With r²SCAN, we obtain for monoclinic BaWN₃ (C2) a hole mass (at 4° from the normal to the bc plane) of 0.67 m_e, a hole mass (at 4° from c) of 3.0 m_e and a hole mass (along b) of 4.2 m_e.

With r²SCAN, we obtain for beta-SnF2 (P212121) a hole mass (along c) of 1.4 m_e, a hole mass (along b) of 1.6 m_e and a hole mass (along a) of 1.8 m_e.